Simulation summary

MoP (P-6m2), +1.6% uniaxial strain along [1-100] / PBEsol+DMFT / largest long-lived d-shell local moment in the paramagnetic state 0.038 μ_B / max. instantaneous d moment 1.718 μ_B / QP mass enhancement 1.094
ZrNiGe (Pnma), ε = +2% along [010], all other strain components zero / PBEsol+DMFT / largest long-lived d-shell local moment in the paramagnetic state 0.055 μ_B / max. instantaneous d moment 1.015 μ_B / QP mass enhancement 1.187
NbAl2C2 (R-3m) / PBEsol+DMFT / largest long-lived d-shell local moment in the paramagnetic state 0.067 μ_B / max. instantaneous d moment 1.659 μ_B / QP mass enhancement 1.046
NbI5 (P-1), under 6 GPa / PBEsol+DMFT / largest long-lived d-shell local moment in the paramagnetic state 0.053 μ_B / max. instantaneous d moment 1.691 μ_B
Ni3In4 (C2/m) / PBEsol+DMFT / largest long-lived d-shell local moment in the paramagnetic state 0.061 μ_B / max. instantaneous d moment 0.966 μ_B / QP mass enhancement 1.244
SrAuNiBiSb (P4/nmm) / PBEsol+DMFT / largest long-lived d-shell local moment in the paramagnetic state 0.069 μ_B / max. instantaneous d moment 0.943 μ_B / QP mass enhancement 1.164
B19 TiNi / PBEsol+DMFT / largest long-lived d-shell local moment in the paramagnetic state 0.170 μ_B / max. instantaneous d moment 1.645 μ_B / QP mass enhancement 1.281
TaNbMn2 (P4/mmm), at the lattice parameters of HfNbMn2 / PBEsol+DMFT / largest long-lived d-shell local moment in the paramagnetic state 0.134 μ_B / max. instantaneous d moment 1.827 μ_B / QP mass enhancement 1.243
HfNbO4 (I-4m2), at 12 GPa / PBEsol+DMFT / largest long-lived d-shell local moment in the paramagnetic state 0.518 μ_B / max. instantaneous d moment 1.485 μ_B / QP mass enhancement 1.619
Sr2CoB2O6 (C2/m) / PBEsol+DMFT (remark: not the ground state) / largest long-lived d-shell local moment in the paramagnetic state 2.881 μ_B / max. instantaneous d moment 2.903 μ_B
CrRh4CuGa2 (P4/mmm) / PBEsol+DMFT / largest long-lived d-shell local moment in the paramagnetic state 3.003 μ_B / max. instantaneous d moment 3.327 μ_B
Rh6CuNiGa8 (I4/mmm) / PBEsol+DMFT / largest long-lived d-shell local moment in the paramagnetic state 0.060 μ_B / max. instantaneous d moment 1.164 μ_B / QP mass enhancement 1.097